Computed values

[PBEsol] SnPb₃S₃Se (Cm, No. 8): unit cell volume = 412.5 Å³, number of formula units Z = 2
[r²SCAN+rVV10] UO₂Cl₂·H₂O (P2₁/m, No. 11): unit cell volume (16 atoms) = 268.6 Å³
[r2SCAN] ScBS3 (R-3c): unit cell volume (hexagonal axes) = 577.0 Å³, number of formula units Z = 6
[PBEsol] YPtBi (F-43m): unit cell volume = 293.9 Å³, number of atoms in the cell = 12
[PBE+U] Ag₅HgVO₆ (P3̄1c, No. 163): unit cell volume (26 atoms) = 372.6 Å³
[PBE] Cu₂V₄O₁₁ (C2/m, No. 12): unit cell volume = 389.6 Å³, number of atoms in the cell = 34
[r2SCAN] Sc₂SbS (R3̄m, No. 166): unit cell volume (hexagonal axes) = 255.6 Å³, number of atoms in the cell = 12
[r²SCAN+rVV10] HfSeIBr (Pnma, No. 62): unit cell volume = 508.2 Å³, number of atoms in the cell = 16, volume per atom = 31.76 Å³
[r2SCAN] Ba2Au4Ge5 (Fmmm): unit cell volume = 1022 Å³, number of formula units Z = 4, volume per atom = 23.22 Å³
[PBEsol] TiTaAl₄ (Imma, No. 74): unit cell volume (24 atoms) = 376.5 Å³
[SevenNet-0 (machine-learned potential)] ScGaN₂ (R3̄m, No. 166): unit cell volume (hexagonal axes) = 127.8 Å³, number of formula units Z = 3
[MACE-MPA-0 (machine-learned potential)] ordered Ba₂Sn₀.₅Si₀.₅O₄ (Pm, No. 6): unit cell volume = 274.0 Å³, number of atoms in the cell = 14
[PBEsol] Sn (Pm-3m): unit cell volume (1 atom) = 27.81 Å³
[r²SCAN+D4] ZnAs₂O₄ (P2₁/c, No. 14): unit cell volume (Z = 4) = 397.9 Å³
[r²SCANh] Ba₂In₂Se₅ (Pbca, No. 61): unit cell volume (72 atoms) = 2265 Å³
[r2SCAN] Rb₂Na₂SiO₄ (Pbca, No. 61): unit cell volume = 1185 Å³, number of formula units Z = 8